La₂Rh₃Co₂B₄ [Fmmm], neutral rhodium on the lanthanum site (RhLa), 33-atom cell, chemical potentials of the pure elements by HSE (remark: doubtful: it includes the strain energy of another functional's geometry) => energy of formation 1.50 eV